DFT results

orthorhombic Sr2Sb2O5 (Pnma), Sb-121 Mossbauer data by DFT-r2SCAN => average Mössbauer isomer shift (IS) referenced to InSb -1.02 mm/s
hexagonal La3NbSb5 (P6_3/mcm), Sb-121 Mossbauer data by r²SCAN+rVV10 => average Mössbauer isomer shift (IS) referenced to InSb 0.35 mm/s
orthorhombic TiSb (Cmcm), Sb-121 Mossbauer data by DFT-r2SCAN => average Mössbauer isomer shift (IS) referenced to InSb 0.80 mm/s
monoclinic CsK3Sb2O5 (Cm), Sb-121 Mossbauer data by DFT-r2SCAN => average Mössbauer isomer shift (IS) referenced to InSb 0.36 mm/s
Gd3Sb5O12 (I-43m), 121Sb Mössbauer spectrum by DFT-r2SCAN => average Mössbauer isomer shift (IS) referenced to InSb -2.86 mm/s